We ran r2SCAN meta-GGA on Mn2V3O8 (P63mc) and found that its volume of the unit cell is 275.1 Å³ and its number of formula units Z is 2.
We ran r2SCAN meta-GGA on Sc5Zn2Sn (I4/mcm) and found that its cell volume is 682.6 Å³ and its number of atoms in the cell is 32.
When Y3MnAl3Si2 (P-62m) is calculated with DFT (PBEsol), the unit cell volume is 168.2 Å³ and the number of atoms in the cell is 9.
When Rh5Mn (P4/mmm) is calculated with SevenNet-0 (machine-learned potential) (remark: doubtful: it relaxed to a cell whose proportions differ from the given one's by over 8%), the unit-cell volume (6 atoms) is 82.76 Å³ and the volume per atom is 13.79 Å³.
We ran LAK on SrLaAgAl (F-43m, cubic) and found that its conventional cell volume (16 atoms) is 487.1 Å³.
When AgBC4N4 (silver tetracyanoborate) (P-43m, cubic) is calculated with HSE06 hybrid DFT, the volume of the unit cell (10 atoms) is 193.4 Å³.
We ran r2SCAN+rVV10 on Th6O6Te5Cl2 (I4mm, tetragonal) and found that its volume of the conventional unit cell is 829.2 Å³, its number of formula units Z is 2 and its volume per atom is 21.82 Å³.
We ran PET-OMAD-S (machine-learned potential) on LuBSe3 (R-3c, rhombohedral) and found that its unit cell volume (hexagonal axes) is 711.6 Å³ and its number of formula units Z is 6.
When Sr4OCl6 (P63mc) is calculated with r2SCAN+rVV10, the unit cell volume (22 atoms) is 552.4 Å³ and the volume per atom is 25.11 Å³.
When KSrCoH6 (P63mc, hexagonal) is calculated with DFT (PBE), the unit cell volume (Z = 2) is 211.3 Å³.
We ran MACE-MPA-0 (machine-learned potential) on ScTaO4 (scandium tantalate) (P-1, triclinic) and found that its cell volume V (Z = 2) is 135.9 Å³.
We ran DFT (PBEsol) on Mo2Ag3Co3 (Amm2) and found that its unit-cell volume (Z = 2) is 224.0 Å³.
We ran AM05 on Pb2HgZnS4 (P3m1, trigonal) and found that its unit cell volume is 226.3 Å³ and its number of formula units Z is 1.
When calciotantite (CaTa4O11) is calculated with r2SCAN+rVV10, the conventional cell volume is 409.0 Å³, the number of atoms in the cell is 32 and the volume per atom is 12.78 Å³.
We ran PET-OMat-S (machine-learned potential) on PtAg8 (I4/mmm, tetragonal) and found that its unit-cell volume (Z = 2) is 314.4 Å³.
When Rb2Hg2SnI4 (I4/mmm) is calculated with DFT (PBEsol), the cell volume V (18 atoms) is 688.3 Å³.